DFT results

Calculations on Co on Be's site in BeO (P42/mnm) (in the growth that favours it most) with r2SCAN with HSE06 band edges yield a formation energy in the -3 charge state with the Fermi level at the valence band maximum of 24.58 eV. Calculations on Ba<sub>6</sub>CuAg (P-31c, #163) with r²SCAN yield an average QTAIM atomic volume of Ba of 54.1 Å³, an average QTAIM atomic volume of Cu of 50.9 Å³ and an average QTAIM atomic volume of Ag of 56.0 Å³. With HSE, we obtain for the (Ge<sub>Si</sub>–Cu<sub>i</sub>) defect complex in Si (remark: shallow levels aren't counted) a highest stable charge state of 1 e and a most negative stable charge state of 0 e. Calculations on AuBi<sub>2</sub>Se (R-3m, #166) with r2SCAN+rVV10 yield an average QTAIM atomic volume of Au of 25.8 Å³, an average QTAIM atomic volume of Bi of 25.3 Å³ and an average QTAIM atomic volume of Se of 28.0 Å³. With HSE06+D3, we obtain for rock salt GaN a net magnetic moment μ of 0.00 μ_B/atom. With HSE, we obtain for BiCuPtSe3 (P212121) a calculated smallest valence-to-conduction band separation at the same k-point of 1.02 eV, a calculated band gap with SOC of 0.70 eV and a calculated SOC-corrected minimum direct gap of 0.74 eV. With r2SCAN+rVV10, we obtain for Sb2TeS2 (R-3m) an elastic constant C<sub>11</sub> of 84.7 GPa, an elastic constant C<sub>12</sub> of 32.3 GPa, an elastic constant C<sub>13</sub> of 19.2 GPa, an elastic constant C<sub>33</sub> of 35.6 GPa, an elastic constant C<sub>44</sub> of 19.9 GPa and an elastic constant C<sub>14</sub> of -8.6 GPa. With r²SCAN, we obtain for Ca<sub>2</sub>Cu<sub>6</sub>Sb<sub>5</sub> (I4/mmm, #139) a CIE L* of 77, a color coordinate a* of 0.00, a b* value of 0.00 and a chroma C* of 0.00. With r²SCAN, we obtain for Mn<sub>2</sub>CoPt (P4/mmm, #123) an elastic constant C<sub>11</sub> of 276 GPa, an elastic constant C<sub>12</sub> of 143 GPa, an elastic constant C<sub>13</sub> of 145 GPa, an elastic constant C<sub>33</sub> of 262 GPa, an elastic constant C<sub>44</sub> of 125 GPa and an elastic constant C<sub>66</sub> of 117 GPa. Calculations on AgBiPdF<sub>6</sub> (P4<sub>2</sub>nm, #102) with r²SCAN yield a 4d-projected electron count per Pd site in the occupied bands of 8.3, a normalized first moment of the occupied Pd 4d projected density of states about the VBM of -2.13 eV, a 2p-projected electron count per F site in the occupied bands of 5.7 and a normalized first moment of the occupied F 2p projected density of states about the VBM of -4.36 eV. With r2SCAN+rVV10, we obtain for C<sub>22</sub>H<sub>16</sub>O<sub>2</sub> (Pc, #7) a mean atoms-in-molecules (AIM) charge on C of 0.06 e, a mean atoms-in-molecules (AIM) charge on H of 0.07 e and a mean atoms-in-molecules (AIM) charge on O of -1.20 e. Calculations on PdSnSe(201) (P2<sub>1</sub>3, #198) with r2SCAN+rVV10 yield a WF of 4.54 eV. With r²SCAN, we obtain for NbS (I4<sub>1</sub>md, #109) a density of states at the Fermi level of 0.52 per eV per atom. With r2SCAN+U, we obtain for FrCoFeF<sub>6</sub> (Imma, #74) a NN Fe–F separation of 1.92 Å, a NN Co–F separation of 1.99 Å and a NN Fr–F separation of 3.13 Å. With r²SCAN, we obtain for Ag<sub>2</sub>S (Cmcm, #63) a strongest infrared line wavenumber of 250 1/cm, an intensity of the strongest IR band of 128 km/mol, a total infrared absorption intensity of 351 km/mol and a max. polar LO freq. of 302 1/cm. Calculations on Sr<sub>2</sub>Pd<sub>3</sub>Sn<sub>4</sub> (Fmmm, #69) with r²SCAN yield a NN Pd–Sn separation of 2.70 Å and a NN Sr–Sn separation of 3.46 Å.